Calculated properties

lanthanum scandate/AgTa0.5Sb0.5O3 heterostructure on KTa0.75Sb0.25O3(001) / a dielectric-dependent hybrid + SOC / VBO (first layer − the second layer) -0.508 eV / theoretical band gap of the first layer 6.21 eV / theoretical band gap of the second layer 3.47 eV
Al0.375Ga0.625Sb/ZnTe on Al0.375Ga0.625Sb(110) / HSE06 + SOC / VBO (first layer − the second layer) 0.644 eV / theoretical band gap of the first layer 1.048 eV / theoretical band gap of the second layer 1.912 eV
Ge0.90625Sn0.09375/AlP0.625Sb0.375 on Ge(110) / HSE06 + SOC / VBO (first layer − the second layer) 0.976 eV / theoretical band gap of the first layer 0.364 eV / theoretical band gap of the second layer 1.252 eV
aluminum nitride/AlGaN (Al content 43.75%) heterostructure on GaN(0001) / HSE06 + SOC (remark: this method failed a lab check: barrier for holes) / VBO (first layer − the second layer) -0.221 eV
LaSc0.75Lu0.25O3/Ba0.5Pb0.5SnO3 heterostructure on BaSnO3(001) / a dielectric-dependent hybrid + SOC / VBO (first layer − the second layer) 0.364 eV / theoretical band gap of the first layer 5.999 eV / theoretical band gap of the second layer 2.958 eV
β-(Al0.625Ga0.375)2O3/β-AlGaO3 heterostructure on β-Al0.75Ga1.25O3(−201) / a dielectric-dependent hybrid + SOC (remark: this method failed a lab check: barrier for holes) / VBO (first layer − the second layer) -0.090 eV
In0.1875Al0.375Ga0.4375As/In0.1875Al0.5625Ga0.25As0.875Sb0.125 on In0.3125Al0.6875As(110) / HSE06 + SOC / VBO (first layer − the second layer) -0.079 eV / theoretical band gap of the first layer 1.368 eV / theoretical band gap of the second layer 1.465 eV
InAsP (P content 25%)/In0.625Ga0.375As0.6875Sb0.3125 heterostructure on InAs0.75P0.25(001) / HSE06 + SOC / VBO (first layer − the second layer) -0.398 eV / theoretical band gap of the first layer 0.544 eV
calcium zirconate/lead zirconate heterostructure on CaZrO3(001) / a dielectric-dependent hybrid + SOC / VBO (first layer − the second layer) -1.265 eV / theoretical band gap of the first layer 6.155 eV / theoretical band gap of the second layer 3.286 eV
SrSn0.5Ti0.5O3/SrZr0.25Sn0.75O3 heterostructure on KSbO3(001) / a dielectric-dependent hybrid + SOC / VBO (first layer − the second layer) 0.399 eV / theoretical band gap of the first layer 5.22 eV / theoretical band gap of the second layer 5.67 eV
germanium/Zn0.3125Mg0.6875S0.5Se0.5 heterostructure on Ge(110) / HSE06 + SOC / VBO (first layer − the second layer) 2.389 eV / theoretical band gap of the first layer 0.716 eV / theoretical band gap of the second layer 3.419 eV
β-Ga2O3/β-AlGaO3 heterostructure on β-Al0.25Ga1.75O3(010) / a dielectric-dependent hybrid + SOC (remark: this method failed a lab check: barrier for holes) / VBO (first layer − the second layer) 0.008 eV
β-AlIn0.25Ga0.75O3/β-Ga2O3 heterostructure on β-Al0.5Ga1.5O3(001) / a dielectric-dependent hybrid + SOC (remark: this method failed a lab check: barrier for holes) / VBO (first layer − the second layer) -0.120 eV
indium phosphide/ZnCdS (Zn content 18.75%) heterostructure on InP(110) / HSE06 + SOC / VBO (first layer − the second layer) 0.875 eV / theoretical band gap of the first layer 1.384 eV / theoretical band gap of the second layer 2.089 eV
zinc oxide/CdZnO (Cd content 18.75%) heterostructure on ZnO(0001) / HSE06 + SOC (remark: this method failed a lab check: barrier for holes) / VBO (first layer − the second layer) -0.0956 eV
AgSbO3/NaSbO3 on LaAl0.5Ga0.5O3(001) / a dielectric-dependent hybrid + SOC / VBO (first layer − the second layer) 1.53 eV / theoretical band gap of the first layer 1.14 eV / theoretical band gap of the second layer 3.76 eV